We ran PBEsol with the coupling to phonons on Bi3Pd in Pnma, orthorhombic and found that its electronic specific heat coefficient γ is 8.96 mJ/(mol K²).